| compound | functional | interface energy per unit area [J m-2] |
|---|---|---|
| Ba on CdZnTe2(001) | r²SCAN | -4.33 |
| Ru2Si/zinc sulfide (001) interface | r²SCAN | 0.79 |
| thallium/6H-SiC(000-1) interface | r²SCAN | 2.27 |
| tungsten disilicide/silicon(110) interface, with Ti segregated at the interface | r²SCAN | 1.02 |
| zirconium monohydride/zinc oxide (0001) interface | r²SCAN | -4.07 |
| Hf2Cu/3C-SiC(001) interface | r²SCAN | 1.14 |
| TiCu on Ga2AsSb(001) | r²SCAN | -0.13 |
| TiSi2 on AlGaAs2(110) | r²SCAN | 1.20 |
| ruthenium/aluminum antimonide (001) interface | r²SCAN | 1.10 |
| Cu on BP(110) | r²SCAN | 1.85 |
| VB2 on Cd2SeTe(001) | r²SCAN | 1.85 |
| titanium/c-BN(110) interface | r²SCAN | 1.38 |
| YGe on GaAs(110) | r²SCAN | -0.70 |
| Nb2AlC on 4H-SiC(000-1) | r²SCAN | 0.49 |
| TiGa3 on AlN(0001) | r²SCAN | 1.80 |
| C49-TiSi2/zinc oxide (000-1) interface | r²SCAN | -1.07 |
| ScAg/β-Ga2O3(001) interface | r²SCAN | -3.77 |
| aluminum/indium phosphide (110) interface | r²SCAN | 0.412 |
| vanadium/zinc sulfide (001) interface | r²SCAN | -0.04 |
| Mo3S4 on Si(110) | r²SCAN | 0.63 |
| Ti2AlC/aluminum nitride (10-10) interface | r²SCAN | 0.71 |
| YIr2/silicon(001) interface | r²SCAN | -0.27 |
| PdSn/cadmium telluride (110) interface | r²SCAN | 0.71 |
| cobalt aluminide/aluminum phosphide (110) interface | r²SCAN | 1.49 |